* erniggliite (Tl2As2SnS6): PBE unit cell volume 297.3 Å³, number of formula units Z 1, volume per atom 27.02 Å³
* rock-salt YSe (Fm-3m): LAK unit cell volume 198.2 Å³, number of atoms in the cell 8